Formula; Space group; Method; Result
InRhO3 perovskite; -; r2SCAN shifted to the HSE06 gap; "computed E_onset − Eg 0.28 eV; direct absorption edge (α = 10 μm⁻¹) 3.00 eV; absorption coefficient at 589 nm from direct transitions 0.00 per μm; limiting efficiency of a 0.5-micrometre-thick solar cell based on the direct absorption spectrum 10.9 %"
NbCuGeSi; P4/nmm; DFT-r2SCAN; volume 14.6 Å3/atom